Simulation summary

- Ba(BrO3)2 (C2/c): r2SCAN meta-GGA bulk modulus B_0 22 GPa
- MgHfO3 (R-3, rhombohedral): r2SCAN meta-GGA bulk modulus B_0 161 GPa
- Fe2Pt (I4/mmm, tetragonal): r2SCAN meta-GGA bulk modulus B_0 197 GPa
- RhIrZn4Si2 (P-6m2, hexagonal): r2SCAN meta-GGA bulk modulus B_0 159 GPa
- TiNi3 (R-3m, rhombohedral): r2SCAN meta-GGA bulk modulus B_0 214 GPa
- HfZrAg2 (P4mm): r2SCAN meta-GGA bulk modulus B_0 121 GPa
- Cd3TeSe2 (Fdd2, orthorhombic): r2SCAN+rVV10 bulk modulus B_0 50 GPa
- YMg5In6 (Immm, orthorhombic): r2SCAN meta-GGA bulk modulus B_0 50 GPa
- PdPt2Se6 (P-31m, trigonal): r2SCAN+rVV10 bulk modulus B_0 57 GPa
- Ga4AlN4As (I-4m2, tetragonal): DFT (PBEsol) bulk modulus B_0 149 GPa
- ordered AlGe0.5Si0.5AsO6 (Cmm2, orthorhombic): r2SCAN meta-GGA bulk modulus B_0 255 GPa
- Au2NiIn (I-4m2): DFT (PBEsol) bulk modulus B_0 155 GPa